First-principles data

rev-vdW-DF2 gives BiSeBr (bismuth selenobromide) (space group P-3m1, no. 164) a barrier to sliding of 1.22 meV/Å² and a barrier to sliding, at the harder gap if there are two of 2.96 meV/Å². rev-vdW-DF2 gives ScGeTe4 (space group Cmc21, no. 36) a barrier to sliding of 7.86 meV/Å². r²SCAN+D4 predicts that BiSb3Te6 (space group R-3m, no. 166) has a barrier to sliding of 2.36 meV/Å². r²SCAN+rVV10 predicts that YGeTe3 (space group P21/m, no. 11) has a barrier to sliding of 2.08 meV/Å² and a barrier to sliding, at the harder gap if there are two of 2.08 meV/Å². r²SCAN+U+rVV10 predicts that serpentine Ni3Ge2O5(OH)4 (space group P31m, no. 157) has a barrier to sliding of 4.65 meV/Å² and a barrier to sliding, at the harder gap if there are two of 4.65 meV/Å². vdW-DF3-opt2 gives Ga2S3 (gallium(III) sulfide) (space group P321, no. 150) a barrier to sliding of 0.29 meV/Å² and a barrier to sliding, at the harder gap if there are two of 0.39 meV/Å².